Computed values

orthorhombic AlAs3Ba3 [No. 64]
functional: MACE-MPA-0 (machine-learned potential)
unit cell volume (Z = 8): 1851 Å³
volume per atom: 33.06 Å³

hexagonal AlMo2N [No. 194]
functional: r2SCAN meta-GGA
unit cell volume (Z = 2): 101.7 Å³

rhombohedral AsCCrTi [No. 160]
functional: SevenNet-l3i5 (machine-learned potential)
unit cell volume (hexagonal axes, 12 atoms): 146.9 Å³

Sc2Nb3Mn9Al [C2]
functional: r2SCAN meta-GGA
unit cell volume: 931.8 Å³
number of formula units Z: 4

NbPdSi [Pnma]
functional: r2SCAN meta-GGA
unit cell volume: 180.7 Å³
number of atoms in the cell: 12

tetragonal LuPtSn2 [No. 123]
functional: MACE-MPA-0 (machine-learned potential)
unit cell volume: 85.92 Å³
number of atoms in the cell: 4
volume per atom: 21.48 Å³

SrCaIn2Al2Se8 [P422]
functional: DFT (PBEsol)
unit cell volume: 376.9 Å³
number of formula units Z: 1
volume per atom: 26.92 Å³

Y2H3F [Pn-3m]
functional: r2SCAN meta-GGA
unit cell volume: 148.8 Å³
number of atoms in the cell: 12